compound	space group	functional	remark	magnetic moment [μB/formula unit]
Ca3Fe12Ti16GeO48	Cm	r²SCAN+U	the magnetic order is undecided	48.0
tetrapalladium sulfide	P-421c	r2SCAN	-	0.00
BiGa15N16	Im-3m	r²SCANh	-	0.00
CaRhGeH	P-6m2	r2SCAN	-	0.00
PtCo3	Cmmm	optB86b-vdW	-	5.39
Mg2PoSe	I-42d	r²SCAN+rVV10	-	0.00
BaSr5O6	C2/m	r2SCAN	-	0.00
MoFe2B4	Immm	WC	other calculations of this phase find no net moment	1.44
Ag10Te	P-3	r²SCAN+rVV10	-	0.00
SrRh2F11	I4/mcm	r2SCAN	-	3.00
MoVS4	P-6m2	PBEsol	-	0.57
Ca2CoMoO6	I4/m	PBE+U	-	0.00
CuCd2AlTe4	I-42m	r²SCAN+rVV10	-	0.00
YbNiZnSi2	I-4m2	r2SCAN	-	0.00
MgNdCo2P2	P-3m1	BEEF-vdW	another spin order may be lower	3.41
NiAu4S3	P-1	r²SCAN+rVV10	-	0.00